{"compound": "FePd5Cu2 intermetallic", "space_group": "Fmm2", "method": "DFT (r2SCAN)", "average Bader volume per Fe atom [Å^3]": 10.8, "average Bader volume per Pd atom [Å^3]": 15.6, "average Bader volume per Cu atom [Å^3]": 11.4}
{"compound": "AgCuP2O6", "space_group": "C2/c", "method": "DFT (r2SCAN)", "average Bader volume per Ag atom [Å^3]": 18.8, "average Bader volume per Cu atom [Å^3]": 15.0, "average Bader volume per P atom [Å^3]": 3.0, "average Bader volume per O atom [Å^3]": 15.0}
{"compound": "K3Gd(BO3)2", "space_group": "Pnnm", "method": "DFT (r2SCAN)", "average Bader volume per K atom [Å^3]": 19.5, "average Bader volume per Gd atom [Å^3]": 14.4, "average Bader volume per B atom [Å^3]": 1.8, "average Bader volume per O atom [Å^3]": 17.2}
{"compound": "Sr2Au3 intermetallic", "space_group": "Immm", "method": "DFT (r2SCAN)", "average Bader volume per Sr atom [Å^3]": 19.3, "average Bader volume per Au atom [Å^3]": 30.7}
{"compound": "lithium terbium selenide LiTbSe2", "space_group": "R-3m", "method": "DFT (r2SCAN)", "average Bader volume per Li atom [Å^3]": 4.1, "average Bader volume per Tb atom [Å^3]": 16.6, "average Bader volume per Se atom [Å^3]": 36.3}
{"compound": "YPt2B2", "space_group": "C2/c", "method": "DFT (r2SCAN)", "average Bader volume per Y atom [Å^3]": 14.5, "average Bader volume per Pt atom [Å^3]": 20.9, "average Bader volume per B atom [Å^3]": 8.0}
{"compound": "BaBiBSe4", "space_group": "P21/m", "method": "r²SCAN+rVV10", "average Bader volume per Ba atom [Å^3]": 27.4, "average Bader volume per Bi atom [Å^3]": 23.1, "average Bader volume per B atom [Å^3]": 6.5, "average Bader volume per Se atom [Å^3]": 31.1}
{"compound": "Zr2RhCu", "space_group": "P21/m", "method": "DFT (r2SCAN)", "average Bader volume per Zr atom [Å^3]": 14.7, "average Bader volume per Rh atom [Å^3]": 24.0, "average Bader volume per Cu atom [Å^3]": 18.1}
{"compound": "VFeNi6", "space_group": "P4/mmm", "method": "DFT (r2SCAN)", "average Bader volume per V atom [Å^3]": 9.0, "average Bader volume per Fe atom [Å^3]": 10.2, "average Bader volume per Ni atom [Å^3]": 11.3}
{"compound": "Tl6O2Se", "space_group": "P31m", "method": "r²SCAN+rVV10", "average Bader volume per Tl atom [Å^3]": 28.9, "average Bader volume per O atom [Å^3]": 13.6, "average Bader volume per Se atom [Å^3]": 30.0}
{"compound": "Ti3O5(SO3)", "space_group": "P1", "method": "r²SCAN+U", "average Bader volume per Ti atom [Å^3]": 7.5, "average Bader volume per S atom [Å^3]": 11.1, "average Bader volume per O atom [Å^3]": 14.9}
{"compound": "Zr2NbBi", "space_group": "P4/mmm", "method": "DFT (r2SCAN)", "average Bader volume per Zr atom [Å^3]": 17.7, "average Bader volume per Nb atom [Å^3]": 23.3, "average Bader volume per Bi atom [Å^3]": 29.1}
{"compound": "CuAg4Zn5 intermetallic", "space_group": "P4/mmm", "method": "DFT (r2SCAN)", "average Bader volume per Cu atom [Å^3]": 13.0, "average Bader volume per Ag atom [Å^3]": 17.7, "average Bader volume per Zn atom [Å^3]": 13.0}
{"compound": "HgTeI", "space_group": "C2/m", "method": "r²SCAN+rVV10", "average Bader volume per Hg atom [Å^3]": 27.9, "average Bader volume per Te atom [Å^3]": 37.0, "average Bader volume per I atom [Å^3]": 45.2}
{"compound": "ErPd2Si2", "space_group": "I4/mmm", "method": "DFT (r2SCAN)", "average Bader volume per Er atom [Å^3]": 15.5, "average Bader volume per Pd atom [Å^3]": 18.6, "average Bader volume per Si atom [Å^3]": 15.4}
{"compound": "sodium calcium actinium sulfide NaCa2AcS4", "space_group": "P2/m", "method": "r²SCAN+rVV10", "average Bader volume per Na atom [Å^3]": 9.5, "average Bader volume per Ca atom [Å^3]": 13.5, "average Bader volume per Ac atom [Å^3]": 24.2, "average Bader volume per S atom [Å^3]": 34.4}
{"compound": "YCu8Ga4", "space_group": "I4/mmm", "method": "DFT (r2SCAN)", "average Bader volume per Y atom [Å^3]": 14.9, "average Bader volume per Cu atom [Å^3]": 13.6, "average Bader volume per Ga atom [Å^3]": 13.9}
{"compound": "BaAg2SnTe3S", "space_group": "P1", "method": "r²SCAN+rVV10", "average Bader volume per Ag atom [Å^3]": 23.0, "average Bader volume per Ba atom [Å^3]": 28.9, "average Bader volume per Sn atom [Å^3]": 22.1, "average Bader volume per Te atom [Å^3]": 40.9, "average Bader volume per S atom [Å^3]": 29.7}
{"compound": "silver copper selenide AgCu2Se3", "space_group": "Cc", "method": "DFT (r2SCAN)", "average Bader volume per Ag atom [Å^3]": 21.7, "average Bader volume per Cu atom [Å^3]": 14.2, "average Bader volume per Se atom [Å^3]": 26.9}
{"compound": "C7H15N3O5", "space_group": "P21", "method": "r²SCAN+rVV10", "average Bader volume per C atom [Å^3]": 6.5, "average Bader volume per H atom [Å^3]": 4.3, "average Bader volume per O atom [Å^3]": 17.4, "average Bader volume per N atom [Å^3]": 13.2}
{"compound": "bismuth cobalt rhodium oxide Bi2CoRhO6", "space_group": "P21/c", "method": "r²SCAN+U", "average Bader volume per Bi atom [Å^3]": 16.5, "average Bader volume per Co atom [Å^3]": 9.1, "average Bader volume per Rh atom [Å^3]": 10.9, "average Bader volume per O atom [Å^3]": 11.6}
{"compound": "dysprosium iron silicide Dy3Fe2Si3", "space_group": "Cmcm", "method": "DFT (r2SCAN)", "average Bader volume per Dy atom [Å^3]": 17.1, "average Bader volume per Fe atom [Å^3]": 15.8, "average Bader volume per Si atom [Å^3]": 22.2}
{"compound": "rubidium lead oxide Rb2PbO2", "space_group": "P-1", "method": "r²SCAN+rVV10", "average Bader volume per Rb atom [Å^3]": 27.0, "average Bader volume per Pb atom [Å^3]": 33.0, "average Bader volume per O atom [Å^3]": 17.4}
{"compound": "manganese palladium telluride MnPd2Te6", "space_group": "C2/m", "method": "r²SCAN+rVV10", "average Bader volume per Mn atom [Å^3]": 12.3, "average Bader volume per Pd atom [Å^3]": 17.7, "average Bader volume per Te atom [Å^3]": 32.1}